Calculated properties

Task: estimate the r2SCAN with HSE06 band edges result for nickel on the zirconium site in N2 O3 Zr3 (Cmcm) (Wyckoff position 4c at (0, 0.19, 0.25), growth conditions giving the defect its lowest formation energy).
Answer: energy of formation for net charge -4 with the electron chemical potential at the VBM 16.72 eV

Task: estimate the r2SCAN with HSE06 band edges result for hydrogen at an interstitial site in alpha-strontium aluminate (defect formation energy minimized over growth conditions).
Answer: energy of formation for net charge +1 with the electron chemical potential at the VBM -1.98 eV and energy of formation for net charge -1 with the electron chemical potential at the VBM 6.19 eV

Q: What does r2SCAN+rVV10 with HSE06 band edges give for a native antimony interstitial in La1 Sb3 Te6 (P2<sub>1</sub>/m) (defect formation energy minimized over growth conditions) (remark: further charges may be stable)?
A: The energy of formation for net charge +3 with the electron chemical potential at the VBM is 0.41 eV, the energy of formation for net charge +2 with the electron chemical potential at the VBM is 0.74 eV and the energy of formation for net charge +1 with the electron chemical potential at the VBM is 1.06 eV.

Q: What does r2SCAN with HSE06 band edges give for aluminum on the magnesium site in As1 Mg2 P3 Si2 (C2) (defect formation energy minimized over growth conditions)?
A: The energy of formation for net charge +1 with the electron chemical potential at the VBM is -0.74 eV and the energy of formation for net charge 0 with the electron chemical potential at the VBM is 1.15 eV.

Task: estimate the r2SCAN with HSE06 band edges result for Cr on Cu's site in wurtzite-stannite Cu2CdGeS4 (Pmn21) (in the growth that favours it most).
Answer: energy of formation for net charge +2 with the electron chemical potential at the VBM 1.26 eV, energy of formation for net charge +1 with the electron chemical potential at the VBM 0.82 eV and energy of formation for net charge 0 with the electron chemical potential at the VBM 1.74 eV

Task: estimate the r2SCAN with HSE06 band edges result for yttrium on the strontium site in Ruddlesden-Popper SrLa<sub>2</sub>Al<sub>2</sub>O<sub>7</sub> (I4/mmm) (defect formation energy minimized over growth conditions) (remark: further charges may be stable).
Answer: energy of formation for net charge +1 with the electron chemical potential at the VBM -2.97 eV and energy of formation for net charge 0 with the electron chemical potential at the VBM 1.39 eV

Q: What does r2SCAN with HSE06 band edges give for iron on the magnesium site in beta-magnesium molybdate (most favourable growth environment for this defect, position 4i, (x, y, z) = (0.2, 0, 0.36))?
A: The energy of formation for net charge +2 with the electron chemical potential at the VBM is -2.89 eV, the energy of formation for net charge +1 with the electron chemical potential at the VBM is -2.55 eV and the energy of formation for net charge -1 with the electron chemical potential at the VBM is 5.17 eV.

Task: estimate the r2SCAN+rVV10 with HSE06 band edges result for oxygen on the antimony site in hexagonal rubidium antimonide (P6<sub>3</sub>/mmc) (defect formation energy minimized over growth conditions).
Answer: energy of formation for net charge +1 with the electron chemical potential at the VBM 0.45 eV, energy of formation for net charge 0 with the electron chemical potential at the VBM 1.08 eV and energy of formation for net charge -1 with the electron chemical potential at the VBM 2.08 eV

Q: What does r2SCAN+rVV10 with HSE06 band edges give for a vacant sulfur site in ordered GeSe<sub>0.25</sub>S<sub>0.75</sub> (P-1) (most favourable growth environment for this defect, position 2i, (x, y, z) = (0.3, 0.81, 0.85)) (remark: further charges may be stable)?
A: The energy of formation for net charge +2 with the electron chemical potential at the VBM is 0.97 eV, the energy of formation for net charge +1 with the electron chemical potential at the VBM is 1.47 eV, the energy of formation for net charge 0 with the electron chemical potential at the VBM is 1.79 eV, the energy of formation for net charge -1 with the electron chemical potential at the VBM is 2.68 eV and the energy of formation for net charge -2 with the electron chemical potential at the VBM is 3.47 eV.

Q: What does r2SCAN+rVV10 with HSE06 band edges give for tin on the indium site in chalcopyrite In<sub>0.5</sub>Al<sub>0.5</sub>As (I-42d) (defect formation energy minimized over growth conditions) (remark: further charges may be stable)?
A: The energy of formation for net charge +1 with the electron chemical potential at the VBM is -0.67 eV and the energy of formation for net charge -1 with the electron chemical potential at the VBM is 2.87 eV.

Task: estimate the r2SCAN with HSE06 band edges result for Tm on Ca's site in Ca3SiO (Pnma) (site 4c at -0.0 0.25 0.04, in the growth that favours it most) (remark: further charges may be stable).
Answer: energy of formation for net charge +1 with the electron chemical potential at the VBM -0.12 eV and energy of formation for net charge 0 with the electron chemical potential at the VBM 0.49 eV

Task: estimate the r2SCAN with HSE06 band edges result for germanium on the phosphorus site in Cu2 P7 (C2/m) (Wyckoff position 8j (0.12, 0.34, 0.17), chemical potential limit giving the lowest defect formation energy).
Answer: energy of formation for net charge 0 with the electron chemical potential at the VBM 1.04 eV and energy of formation for net charge -1 with the electron chemical potential at the VBM 1.09 eV